Computed values

Compound & Symmetry & Theory & Remark & Result \\
\hline
GaIBr & C2/m & PET-OMat-S+D3(BJ) (machine-learned potential) & - & conventional cell volume (12 atoms) 448.3 Å³ \\
Hf2Cs2Te5 & C2/m & r2SCAN+rVV10 & - & unit cell volume 670.0 Å³; number of atoms in the cell 18 \\
Pb3SnHgTe5 & R3m & r2SCAN & - & cell volume V (hexagonal axes, Z = 3) 992.7 Å³ \\
PdYLiSi & F-43m & r2SCAN50 & - & conventional cell volume (16 atoms) 261.3 Å³ \\
InKI3 & R3 & HISS+SOC & - & cell volume (hexagonal axes, Z = 6) 1355 Å³ \\
Ga2In3As5 & R3m & r2SCAN+rVV10 & - & volume of the unit cell (hexagonal axes) 777.0 Å³; number of atoms in the cell 30; volume per atom 25.90 Å³ \\
Ba4GeAs4 & P42/nmc & r2SCAN+rVV10 & - & unit cell volume 601.7 Å³; number of atoms in the cell 18; volume per atom 33.43 Å³ \\
CrZrCN & R3m & PET-OMat-S (machine-learned potential) & not the ground state & cell volume V (hexagonal axes) 129.3 Å³; number of atoms in the cell 12 \\
InTmRa2Se5 & Cmc21 & r2SCAN+rVV10 & - & unit cell volume 1113 Å³; number of formula units Z 4; volume per atom 30.92 Å³ \\
AlNi3Sc3Si2 & P-62m & r2SCAN & - & unit cell volume (Z = 1) 135.2 Å³; volume per atom 15.02 Å³ \\
RbCs3I4 & Cmmm & PET-OMat-S (machine-learned potential) & - & cell volume (16 atoms) 939.5 Å³ \\
ZnNiY2 & P4/mmm & HSE06 & - & volume of the conventional unit cell 84.58 Å³; number of atoms in the cell 4; volume per atom 21.14 Å³ \\
SnO2 & R-3m & BEEF-vdW & - & cell volume (hexagonal axes) 395.1 Å³; number of atoms in the cell 27; volume per atom 14.63 Å³ \\
Cu2Al2SeS3 & C2 & r2SCAN & - & volume of the unit cell 305.9 Å³; number of formula units Z 2 \\
SnMgS2 & P3m1 & PBEsol & - & volume of the unit cell 96.51 Å³; number of formula units Z 1 \\
RuZrRhScTe2 & R3m & PBEsol & - & cell volume (hexagonal axes) 364.7 Å³; number of atoms in the cell 18; volume per atom 20.26 Å³ \\